Simulation summary

Crystal & Symmetry & System & Theory & Result \\
\hline
FeTe (iron(II) telluride) & Cmme & - & r²SCAN+rVV10 & elastic stiffness C44 12.6 GPa; elastic stiffness C55 15.5 GPa; elastic stiffness C66 22.6 GPa \\
TiCoPd2 & P4mm & double counting: fixed, bands: pbesol, kelvin: 600 & PBEsol+DMFT at 600 K with a fixed double counting & minimum of the magnetic-ion character at the VBM and at the CBM (DMFT, 0 if gapless or if the gap is set by a wide band) 0.00 % \\